Calculated properties

Calculations on a ScIn3 contact on Si(100) with r2SCAN meta-GGA yield an interface energy of 0.76 J/m².
Calculations on a TaV2 contact on Ge(111) with r2SCAN meta-GGA yield an interface energy of 0.22 J/m².